When tetragonal HfInZr (I4mm) is calculated with DFT-r2SCAN, the cell volume V (6 atoms) is 133.7 Å³.
When 1T-hafnium diselenide (P-3m1) is calculated with PBE+D3(BJ), the cell volume V (Z = 1) is 72.61 Å³.
We ran optB88-vdW on monoclinic Br2LaS2Sb (P21/c) and found that its cell volume V is 1365 Å³ and its number of atoms in the cell is 48.
We ran MACE-MPA-0 (machine-learned potential) on orthorhombic BGa2P3 (Imm2) and found that its cell volume V is 210.0 Å³ and its number of formula units Z is 2.
When monoclinic B4Ba5F2O12Zn2 (C2/c) is calculated with DFT-r2SCAN, the cell volume V is 1449 Å³, the number of formula units Z is 4 and the volume per atom is 14.49 Å³.
We ran DFT-r2SCAN on Mg3PbH2 (Cmcm) and found that its cell volume V is 384.6 Å³ and its number of formula units Z is 4.
When tetragonal Co2NbSi2Ta (P-4m2) is calculated with M06-SX, the cell volume V is 86.11 Å³ and the number of atoms in the cell is 6.
When cubic lead hafnate is calculated with DFT-r2SCAN, the cell volume V (Z = 1) is 70.55 Å³.